Compound	Space group	Case	Theory	Remark	Result
Ti2Fe3As2	R3m	-	r2SCAN	-	shear modulus 114 GPa; Young's modulus 289 GPa; Poisson ratio 0.27; density 7.63 g/cm³; hydrostatic bulk modulus 206 GPa; universal anisotropy index 0.02
ScNi3Si2	C2/m, No. 12	(11-3) slab	BEEF-vdW, on RPBE's structures	-	adsorption energy of OH by BEEF-vdW -1.16 eV; adsorption energy of Cl by BEEF-vdW -1.77 eV; adsorption energy of Cl less that of OH by BEEF-vdW -0.62 eV
GeAsSe	Pnna, No. 52	selenium-site chlorine	r2SCAN+rVV10 with HSE06 band edges	-	zero phonon line (hole capture at charge 0) 1.43 eV; relaxation energy (hole capture at charge 0) 0.55 eV; mean phonon energy (hole capture at charge 0) 16 meV; lower bound on the Huang Rhys factor (hole capture at charge 0) 35.2; classical barrier to nonradiative capture (hole capture at charge 0) 0.35 eV; emission peak if radiative (hole capture at charge 0) 0.88 eV
R-3m KLaS2(0001) on R-3c Ga2O3(0001)	-	-	r2SCAN+rVV10 with HSE06 band edges	-	valence offset (film less substrate) 2.01 eV; conduction offset (film less substrate) 0.82 eV
rubidium arsenide	P6_3/mmc, No. 194	-	r2SCAN+rVV10 shifted to the HSE06 gap	-	refractive index at 589 nm (across c) 1.82; refractive index at 589 nm (along c) 2.93
BaBPO5	P3121	neutral Ba vacancy, Ba-rich	r2SCAN	-	unrelaxed formation energy 12.20 eV
SrPdTeO6	P312, No. 149	-	r2SCAN	-	mean electron mass 2.90 m_e
Sr2GaZrS5	Cmc2_1, No. 36	-	r2SCAN	-	field gradient Vzz (Ga) -6.11 ×10²¹ V/m²; field gradient's asymmetry (Ga) 0.93; quadrupole coupling size (Ga) 25.3 MHz; highest NQR line (Ga) 14.3 MHz; field gradient Vzz (Zr) 3.93 ×10²¹ V/m²; field gradient's asymmetry (Zr) 0.71
In4GeS3	I4/mmm, No. 139	at 1 GPa	r2SCAN	-	volume 21.8 Å³/atom
Ti3AlC2(0001) [P6_3/mmc]/Cu2O(111) [Pn-3m]	-	-	r2SCAN+rVV10	this method failed a lab check: work of separation	work of separation 5.52 J/m²
Sr2AuZn3Sn4	P-4m2, No. 115	-	r2SCAN	-	energy of formation -0.43 eV/atom
NdZnSbO	P4/nmm, No. 129	-	r2SCAN	-	energy of formation -1.85 eV/atom
Cs4MgCd5Te8	I222, No. 23	cadmium-site sodium	the study of a defect (r2SCAN+rVV10, against HSE06's band edges)	-	defect's formation energy in mid-gap, under the growth that favours it 0.05 eV
PtAsS	Pmn21	-	r2SCAN	-	density 9.030 g/cm³; mean distance to the nearest neighbour 2.373 Å; lattice constant a 3.866 Å; lattice constant b 4.868 Å; lattice constant c 5.902 Å; mean distance from the Pt site to its 6 nearest neighbours 2.509 Å
La6Bi2Sb3Te	C2/m, No. 12	-	r2SCAN+rVV10	metallic, and in good metals electrons carry most of the heat	bulk over shear modulus 1.75; longitudinal sound speed 3.82 km/s; transverse sound speed 2.18 km/s; mean sound speed 2.42 km/s; Debye temperature 220 K; minimum lattice thermal conductivity 0.42 W/(m K)
Tl2FeF6	P-1, No. 2	-	r2SCAN+U	-	nearest neighbours (Fe–F) 1.93 Å; nearest neighbours (Tl–F) 2.35 Å
C5H5NS3	P-1, No. 2	-	HSE06+D3(BJ)	-	calculated band gap 2.75 eV
MgCd2ZnSb4	P2_1, No. 4	-	r2SCAN	-	volume 27.9 Å³/atom
Ba3SrSb2O9	P-1, No. 2	-	r2SCAN	-	bulk over shear modulus 2.99; longitudinal sound speed 4.77 km/s; transverse sound speed 2.29 km/s; mean sound speed 2.58 km/s; Debye temperature 302 K; minimum lattice thermal conductivity 0.81 W/(m K)
RbGaCr2O8	C2/m, No. 12	native gallium interstitial	r2SCAN with HSE06 band edges	-	zero phonon line (hole capture at charge +1) 2.56 eV; relaxation energy (hole capture at charge +1) 1.88 eV; mean phonon energy (hole capture at charge +1) 27 meV; lower bound on the Huang Rhys factor (hole capture at charge +1) 70.6
AgCaCoH6	F-43m, No. 216	-	PBEsol	without LO-TO splitting	top optical phonon 1837 cm-1
AlAsS3	Cmc2_1, No. 36	-	rev-vdW-DF2	-	volume 21.6 Å³/atom
Ga3Al2Sb5	R3m, No. 160	-	PET-OMat-S (machine-learned potential)	-	mean lattice thermal conductivity at 300 K 25.55 W/(m K); lattice thermal conductivity across the c axis at 300 K 27.91 W/(m K); lattice thermal conductivity along the c axis at 300 K 20.85 W/(m K); mean lattice thermal conductivity at 300 K with a single isotope of each element 25.95 W/(m K)
C4H8ClN3O	P2_1/c, No. 14	-	HSE06	-	calculated band gap 5.40 eV
Co6Zn2CN	P4/mmm	-	r2SCAN	-	states at the Fermi level 0.51 per eV per atom
LaZrC2	R-3m, No. 166	-	SevenNet-l3i5 (machine-learned potential)	without LO-TO splitting	top optical phonon 537 cm-1
KCuF4	P2_1/c, No. 14	-	r2SCAN	-	mean Bader charge (K) 0.92 e; mean Bader charge (Cu) 1.61 e; mean Bader charge (F) -0.63 e
CuMn3I8	C2/m	-	r2SCAN+U+rVV10	-	net moment 1.17 μB/atom
Y2Ru5SnB2	P4/mbm, No. 127	-	r2SCAN	-	plasma frequency 3.41 eV; rms Fermi velocity 2.87 ×10⁵ m/s; resistivity times mean free path 14.8 ×10⁻¹⁶ Ω m²; lowest plasma frequency 2.58 eV; highest plasma frequency 4.65 eV; resistivity times mean free path along best axis 9.52 ×10⁻¹⁶ Ω m²
CsPdHCl6	P-1	-	r2SCAN + SOC	-	r2SCAN gap with the coupling 1.26 eV
β-CoGa	-	at 15 GPa	vdW-DF3-opt2	-	calculated band gap 0.00 eV
Li2NbPO6	R-3, No. 148	-	PBEsol	-	lowest optical phonon at the zone centre (negative if imaginary) 67.65 cm⁻¹; mean electronic relative permittivity 5.142; long-wavelength refractive index (mean over directions) 2.268; birefringence (extraordinary less ordinary index) 0.000